{"formula": "cesium metatitanate (Cs2TiO3)", "sg": "Cmcm", "xc": "r2SCAN", "calculated band gap E_g [eV]": 3.98}